Calculated properties

| compound | symmetry | theory | formation energy per fluorine atom in the random phase approximation [eV] |
|---|---|---|---|
| RaCoF6 | R-3m | derived from the RPA on formation and cohesion (on r2SCAN's orbitals) | -3.51 |